Computed values

Within r²SCAN, CuWO3F2 (P21/m) is found to have a c<sub>v</sub> at 298 K of 0.405 kJ/(kg K).

Within r2SCAN+U, CdCrF<sub>6</sub> (cadmium chromium fluoride) (No. 148) is found to have a c<sub>v</sub> at 298 K of 0.594 kJ/(kg K).

Within r²SCAN, Al<sub>4</sub>SnS<sub>7</sub> (aluminum tin sulfide) (No. 31) is found to have a c<sub>v</sub> at 298 K of 0.565 kJ/(kg K).

Within r²SCAN, ordered Hg<sub>0.25</sub>Zn<sub>0.75</sub>S (No. 31) is found to have a c<sub>v</sub> at 298 K of 0.347 kJ/(kg K).

AsGeTe (No. 52) was studied in r2SCAN+rVV10, where its c<sub>v</sub> at 298 K equals 0.258 kJ/(kg K).

I<sub>2</sub>MgO<sub>6</sub> (No. 4) was studied in r²SCAN, where its c<sub>v</sub> at 298 K equals 0.456 kJ/(kg K).

TcH<sub>3</sub>C<sub>2</sub>O<sub>2</sub>Cl<sub>2</sub> (No. 2) was studied in r2SCAN+rVV10, where its c<sub>v</sub> at 298 K equals 0.609 kJ/(kg K).

Within r²SCAN, O<sub>7</sub>P<sub>2</sub>Rb<sub>2</sub>Sr (No. 15) is found to have a c<sub>v</sub> at 298 K of 0.495 kJ/(kg K).